DFT results

The (110) surface of LiMnAs (space group F-43m) was studied in r²SCAN, where its surface energy γ equals 0.8 J m-2. Within LDA, the (110) face of LaTl<sub>5</sub>Te<sub>4</sub> (space group C2/m) (8.9 Å thick film) (remark: doubtful: it includes the strain energy of another functional's geometry) is found to have a surface energy γ of 0.4 J m-2. The (11-20) face of YScO<sub>2</sub> (space group R-3m) (10.6 Å thick film) was studied in PBEsol, where its surface energy γ equals 1.1 J m-2. Within r²SCAN, the (110) face of SrAlTaO<sub>5</sub> (space group C2/c) is found to have a surface energy γ of 1.2 J m-2. The (0001) face of Fe<sub>6</sub>CoGe (space group R3m) was studied in r²SCAN, where its surface energy γ equals 2.1 J m-2. The (11-20) face of Mn<sub>3</sub>SbTe<sub>3</sub> (space group P6<sub>3</sub>/m) (top layer half a plane of Sb, then Mn) was studied in r²SCAN+rVV10, where its surface energy γ equals 0.5 J m-2. Within r²SCAN, the (111) face of Nb<sub>4</sub>FeP (space group I422) is found to have a surface energy γ of 2.5 J m-2. The (10-10) face of UPdSn (space group P6<sub>3</sub>/mmc) (top layer PdSn, then 2 U) was studied in r²SCAN, where its surface energy γ equals 1.3 J m-2.